DFT results

[r2SCAN+U] Ac₂ZnCoO₆ [R3̄]: n(Zn 3d) per atom summed over filled states = 9.9, centroid of the occupied Zn 3d PDOS (E_VBM = 0) = -4.91 eV, n(Co 3d) per atom summed over filled states = 6.9, centroid of the occupied Co 3d PDOS (E_VBM = 0) = -3.39 eV, n(Ac 6d) per atom summed over filled states = 1.1, centroid of the occupied Ac 6d PDOS (E_VBM = 0) = -2.60 eV
[DFT-r2SCAN] RhZnGe [P4/nmm]: electric field gradient (EFG) V_zz at germanium nuclei = -2.85 ×10²¹ V/m², EFG asymmetry (Ge) = 0.00, Ge quadrupolar coupling magnitude = 13.5 MHz, highest ν_NQR(Ge) = 2.25 MHz